Calculated properties

compound & space group & theory & result \\
\hline
rhombohedral Zr₆Ta₂NbC₂N₇ & No. 160 & DFT-r2SCAN & cell volume V (hexagonal axes, 54 atoms) 630.2 Å³ \\
rhombohedral V₂Se₃ & No. 167 & mBEEF & unit-cell volume (hexagonal axes, Z = 6) 551.6 Å³ \\
TeSe2 & P1 & r2SCAN+rVV10 & cell volume (6 atoms) 183.2 Å³ \\
Cu2ZnSiS4 & Pc & DFT-r2SCAN & volume of the conventional unit cell (Z = 2) 287.0 Å³; volume per atom 17.94 Å³ \\